DFT results

r2SCAN+rVV10 gives SbSe3 (space group P2_1) a magnetization M of 0.00 μB per atom.
r2SCAN+U predicts that CrCaF5 (space group C2/c) has a density of states effective mass for electrons of 6.9 m_0, an effective density of states in the conduction band at 300 K of 4.6e+20 per cm³, an energy of the next same-spin conduction band above the lowest conduction band of 0.76 eV, a m_h* of 22 m_0, a m_dh* of 18 m_0 and a VB effective density of states at 300 K of 1.9e+21 per cm³.
r2SCAN+rVV10 gives BiMg2BaSb (space group P3m1) (300 K) a lattice contribution to the thermal conductivity along a within one grain of size 100 nm of 3.6 W/m·K, a lattice thermal conductivity κ_L of an individual 100 nm crystallite along the b axis of 3.6 W/m·K and a lattice thermal conductivity along the c axis within a single 100 nm grain of 2.7 W/m·K.
r2SCAN predicts that Ti3ZnN (space group Cmcm) has a theoretical density of 5.48 g/cm^3, an energy relative to competing phases of -25 meV/atom, an energy of cohesion of 5.07 eV per atom and an electronic density of states at the Fermi level N(E_F) of 0.66 per eV per atom.
PBEsol predicts that VW2MoSi8 (space group Cmmm) has a volume of 13.1 Å^3/atom.
r2SCAN predicts that ordered ScIn0.5Al2.5 (space group Amm2) has a lightness in the CIE L*a*b* color space of 81, a CIELAB a* of 2, a b* coordinate in CIELAB colour space of -2 and a C* of 2.
HSE06 gives V4Co3CaO12 (space group Im-3) (remark: doubtful: the run may have ended in a false, metastable or unconverged electronic or spin state) a calculated bandgap of 0.00 eV.
optB88-vdW+SOC gives Zr3TiS4Se4 (space group P3m1) (at the lattice parameters of TiW3S4Se4) a DOS near E_F (about ±0.4 eV) of 0.537 states/eV per atom.
r2SCAN predicts that the (010) GaY surface (space group Cmcm) has a WF of 2.91 eV.
r2SCAN+rVV10 shifted to the HSE06 gap gives C5H3AgO3 (space group P2_1/c) an energy at which direct absorption first reaches 1 per micrometre of 4.23 eV, a calculated optical absorption onset relative to E_g of 0.30 eV, an energy at which direct absorption first reaches 10 per micrometre of 4.78 eV, a coefficient of direct absorption for 589 nm light of 0.00 per μm and a photovoltaic efficiency limit of a 0.5 μm film from direct optical transitions of 0.0 %.
r2SCAN predicts that InGa2AlS6 (space group C2/c) has a calculated bandgap of 1.75 eV.
PBEsol predicts that HfPt2Ge3 (space group Pm) has a minimum optical phonon frequency ω_min at the Γ point (imaginary modes negative) of 60.96 1/cm.
HSE06 predicts that OsLaSi3 (space group I4mm) (-1% equibiaxial strain in (001)) (remark: without LO-TO splitting) has a top zone-centre optical mode of 414 1/cm.
r2SCAN predicts that ZnCu3Ba (space group P2_1/m) has a density of states at the Fermi energy of 0.49 per eV per atom.
r2SCAN gives Cu2Pd2As (space group C2/c) a calculated bandgap of 0.00 eV.
r2SCAN+rVV10 gives Sn2CaF6 (space group P-1) an intralayer electron effective mass of 0.74 m_0, a density of states effective mass for electrons of 1.7 m_0, an effective density of states in the conduction band at 300 K of 5.6e+19 per cm³, a gap to the next-higher conduction band of 0.80 eV, a m_h* of 2.3 m_0 and an in-plane hole effective mass m*_h,∥ of 1.7 m_0.
r2SCAN+rVV10 predicts that Ca3Te2S (space group P-3m1) has a root-mean-square displacement of Ca along one axis at 0 K of 0.053 Å, a root-mean-square displacement of Te along one axis at 0 K of 0.039 Å and a root-mean-square displacement of S along one axis at 0 K of 0.055 Å.
r2SCAN with HSE06 band edges gives the La_i defect in lanthanum metaborate (LaB3O6) (space group C2/c) (at the allowed chemical potentials that minimize its formation energy) a formation energy in the +3 charge state with the Fermi level at the valence band maximum of -5.28 eV, a formation energy in the +2 charge state with the Fermi level at the valence band maximum of -1.05 eV, a formation energy in the 0 charge state with the Fermi level at the valence band maximum of 8.15 eV and a formation energy in the -1 charge state with the Fermi level at the valence band maximum of 14.10 eV.
r2SCAN+rVV10 with HSE06 band edges gives a chalcopyrite MgGeP2(110)/cubic InSb(100) junction a valence band offset ΔE_v (positive if lower in InSb) of -0.847 eV and a conduction band offset ΔE_c (positive if lower in InSb) of 1.15 eV.
r2SCAN gives ordered TiSi0.5Ge1.5 (space group P3m1) (at the lattice parameters of Sn2SiGe3) an average nearest-neighbour interatomic distance of 2.562 Å and an avg. NN distance at the Ti site (4 neighbors) of 2.586 Å.
r2SCAN gives VMnRuGa (space group P4mm) a vanadium 3d occupation number per atom of 3.8, a centroid of the occupied V 3d PDOS (E_F = 0) of -2.50 eV, a manganese 3d occupation number per atom of 5.7, a centroid of the occupied Mn 3d PDOS (E_F = 0) of -3.15 eV, a ruthenium 4d occupation number per atom of 7.4 and a centroid of the occupied Ru 4d PDOS (E_F = 0) of -3.11 eV.
r2SCAN with HSE06 band edges predicts that the V_O defect in Zn2MoO7Te (space group P2_1) (2a position (0.25, 0.99, 0.05), optimal growth conditions for forming this defect) has a formation energy with the Fermi level at midgap of 0.95 eV.
r2SCAN gives 6H-perovskite Ru2InBa3O9 a calculated bandgap of 0.64 eV.
r2SCAN+SOC predicts that Cd4SnTe5 (space group I4/mmm) has a DOS near E_F (about ±0.2 eV) of 0.238 states/eV per atom.